When Mn2FeIr [F-43m] is calculated with r2SCAN meta-GGA, the cell volume V (16 atoms) is 217.8 Å³.

We ran DFT (PBEsol) on TaAg2In [P4mm] and found that its cell volume V (Z = 1) is 71.18 Å³.

We ran DFT-LDA on M-carbon (C) [C2/m] and found that its cell volume V (16 atoms) is 92.49 Å³.

When Li3Ca2MoO6 [C2/m] is calculated with r2SCAN+U, the cell volume V is 270.7 Å³ and the number of atoms in the cell is 24.

We ran r2SCAN meta-GGA on Li2CrOBr5 [Cm] and found that its cell volume V (18 atoms) is 490.9 Å³.

We ran DFT (PBEsol) on Nb2MoAl7Co [Cm] and found that its cell volume V (Z = 2) is 329.5 Å³ and its volume per atom is 14.98 Å³.

When PrMgGa3 [Cmcm] is calculated with r2SCAN meta-GGA, the cell volume V is 437.4 Å³ and the number of formula units Z is 4.

When δ-AlO(OH) [Pmn21] is calculated with r2SCAN meta-GGA, the cell volume V is 56.24 Å³ and the number of atoms in the cell is 8.

We ran r2SCAN meta-GGA on InMo3O6 [P6322] and found that its cell volume V (20 atoms) is 298.0 Å³ and its volume per atom is 14.90 Å³.

When InGaTe2 [P4/mmm] is calculated with r2SCAN+rVV10, the cell volume V is 110.2 Å³ and the number of atoms in the cell is 4.

We ran BEEF-vdW on CuAgMnSiS4 [I-4] and found that its cell volume V (16 atoms) is 328.4 Å³.

When Sn4TeS7 [Fmm2] is calculated with r2SCAN+D3(BJ), the cell volume V is 1315 Å³ and the number of atoms in the cell is 48.

When Ta5Co [Cmmm] is calculated with r2SCAN meta-GGA, the cell volume V is 200.1 Å³ and the number of formula units Z is 2.

When Ru2AlP [Cmcm] is calculated with r2SCAN+rVV10, the cell volume V is 213.9 Å³, the number of atoms in the cell is 16 and the volume per atom is 13.37 Å³.

When Ta8CoPd3 [P4/mmm] is calculated with DFT (PBEsol), the cell volume V is 193.6 Å³, the number of atoms in the cell is 12 and the volume per atom is 16.13 Å³.

When BaPbTa15O32 [R3] is calculated with HSE06 hybrid DFT, the cell volume V (hexagonal axes, 147 atoms) is 1878 Å³.

We ran DFT (PBEsol) on Li3AgH4Se4 [P2] and found that its cell volume V is 213.6 Å³ and its number of atoms in the cell is 12.

When Tl3In5S4 [P3m1] is calculated with DFT (PBEsol), the cell volume V (12 atoms) is 310.1 Å³.

We ran PET-OMat-S (machine-learned potential) on YbPt3B2 [P6/mmm] and found that its cell volume V (Z = 1) is 84.18 Å³ and its volume per atom is 14.03 Å³.

When Cd2AsI [Pbam] is calculated with HSE06+D3, the cell volume V (16 atoms) is 486.2 Å³ and the volume per atom is 30.39 Å³.

When EuAg2GeSi [I4mm] is calculated with MS-PBEl, the cell volume V (10 atoms) is 197.4 Å³.

We ran DFT-LDA on Ti2CO [R3m] and found that its cell volume V (hexagonal axes, Z = 3) is 115.2 Å³.

We ran r2SCAN0 on Na3LuO3 [Pm-3m] and found that its cell volume V is 95.51 Å³, its number of formula units Z is 1 and its volume per atom is 13.64 Å³.

We ran HSE06 hybrid DFT on RbCl2 [I4/mmm] and found that its cell volume V is 465.0 Å³ and its number of formula units Z is 4.